First-principles data

r2SCAN with spin-orbit coupling predicts that BaGaSnH in P3m1 has an Eg (r2SCAN+SOC) of 0.48 eV.
r2SCAN with spin-orbit coupling gives In2AlAsTe3 in Pm an Eg (r2SCAN+SOC) of 0.10 eV.